Computed values

tetragonal IrSi2 (I4/mcm) by LDA -> unit cell volume (Z = 4) 168.5 Å³
monoclinic CoCu2Al (P2/m) by GGA-PBE -> unit cell volume (4 atoms) 48.17 Å³
orthorhombic Ru3Al2Si (Cmmm) by r²SCAN -> unit cell volume 154.6 Å³, number of formula units Z 2
monoclinic MgInAlP2Se (Pc) by r²SCAN+rVV10 -> unit cell volume (24 atoms) 570.7 Å³
rhombohedral YAlO3 (R32) by MACE-MPA-0+D3(BJ) (machine-learned potential) -> unit cell volume (hexagonal axes) 345.3 Å³, number of atoms in the cell 30, volume per atom 11.51 Å³
tetragonal ordered HgS0.25Se0.5Te0.25 (P-4m2) by r²SCAN -> unit cell volume 241.2 Å³, number of atoms in the cell 8
CaSeO4 (P6222) by GGA-PBEsol -> unit cell volume 291.4 Å³, number of atoms in the cell 18
rhombohedral Ga3AlP4 (R3m) by SG4 -> unit cell volume (hexagonal axes) 481.3 Å³, number of formula units Z 3
monoclinic CaGa4O7 (C2/c) by r²SCAN+rVV10 -> unit cell volume (48 atoms) 643.7 Å³, volume per atom 13.41 Å³
tetragonal ordered Si0.5Ge0.5 (P4122) by GGA-PBEsol -> unit cell volume 170.3 Å³, number of atoms in the cell 8
hexagonal FeTe (P63/mmc) by OFR2 -> unit cell volume (4 atoms) 71.79 Å³, volume per atom 17.95 Å³
CuAgGaBO4 (I-4) by HSE06 -> unit cell volume 167.8 Å³, number of formula units Z 2
scheelite-type ErVO4 by GGA-PBEsol -> unit cell volume 274.7 Å³, number of formula units Z 4
SiMo4Ge7 (Pm) by rev-vdW-DF2 -> unit cell volume (12 atoms) 192.6 Å³, volume per atom 16.05 Å³
monoclinic MgPt2Al (P21) by PET-OMat-S (machine-learned potential) -> unit cell volume (8 atoms) 124.3 Å³
tetragonal NiAl5 (P4/mmm) by GGA-PBEsol -> unit cell volume (Z = 1) 88.42 Å³, volume per atom 14.74 Å³